Calculations on RuFeSr2O6 in Fm-3m, #225 with r²SCAN+U yield a d_NN(Ru–O) of 1.94 Å, a d_NN(Fe–O) of 1.99 Å and a d_NN(Sr–O) of 2.78 Å. Calculations on PtMoHf2 in P4/mmm, #123 with GGA-PBEsol yield a Debye temperature Θ_D from the average sound velocity of 277.6 K.